compound & space group & method & result \\
\hline
MnSb2 & I4/mcm & DFT-PBEsol & conventional cell volume 236.7 Å³; number of formula units Z 4; volume per atom 19.73 Å³ \\
rock-salt CsBr & Fm-3m & PET-OMAD-S (machine-learned potential) & unit cell volume (8 atoms) 371.4 Å³ \\
CsRbBi2F8 & P2/m & DFT-PBEsol & cell volume (12 atoms) 226.6 Å³ \\
Sc3Al2GaN6 & P3m1 & OFR2 & cell volume 150.0 Å³; number of formula units Z 1 \\
K4Ca2Cd2Bi3Sb & Fmm2 & DFT (LDA) & volume of the unit cell 1592 Å³; number of atoms in the cell 48; volume per atom 33.17 Å³ \\
La3Ga & I4/mmm & AM05 & unit-cell volume 224.9 Å³; number of atoms in the cell 8; volume per atom 28.12 Å³ \\
WTa2 & Fmmm & EAM (force field) & cell volume V 205.9 Å³; number of atoms in the cell 12 \\
LiVS2 & C2/m & r2SCAN+rVV10 & unit cell volume 249.0 Å³; number of atoms in the cell 16 \\
tetragonal CsO2 & - & DFT (LDA) & cell volume (Z = 2) 125.3 Å³ \\
NiInF3 & Pm-3m & r2SCAN+U & conventional cell volume (5 atoms) 68.00 Å³ \\
V4CN3 & Pm-3m & DFT-r2SCAN & volume of the conventional unit cell (8 atoms) 69.74 Å³ \\
MgCu5 & C2/m & DFT-r2SCAN & volume of the conventional unit cell (12 atoms) 148.8 Å³ \\
C15H15ClO6 & P21 & r2SCAN+rVV10 & conventional cell volume (74 atoms) 718.5 Å³ \\
SiGe & Cm & DFT-PBEsol & volume of the unit cell 340.3 Å³; number of atoms in the cell 16; volume per atom 21.27 Å³ \\
AsSBr & P21/m & r2SCAN+D3(BJ) & unit cell volume 153.1 Å³; number of atoms in the cell 6 \\
C3H8ON2F & P1 & HSE06+D3 & volume of the unit cell (60 atoms) 481.2 Å³; volume per atom 8.020 Å³ \\